Q: What does r²SCAN give for Nb5MoB12 (P6/mmm)?
A: The unit cell volume (Z = 1) is 164.5 Å³ and the volume per atom is 9.140 Å³.

Q: What does r²SCAN give for Ir₃In₂S₂ (R-3m, #166)?
A: The unit cell volume (hexagonal axes) is 378.8 Å³, the number of formula units Z is 3 and the volume per atom is 18.04 Å³.